| Compound | Space group | Method | Result |
|---|---|---|---|
| Ge1 O1 | P2_1/c, no. 14 | r2SCAN+rVV10 | magnetic moment per formula unit 0.00 μB |
| Ba2 Ce1 O5 Rb2 | C2, no. 5 | r²SCAN | total magnetic moment 0.00 μB/formula unit |
| tetragonal SrC2 | I4/mmm | r²SCAN | magnetic moment per formula unit 0.00 μB |
| Ir4 Os4 Ru1 | I4/mmm, no. 139 | GGA-PBE | total spin moment 0.00 μB/formula unit |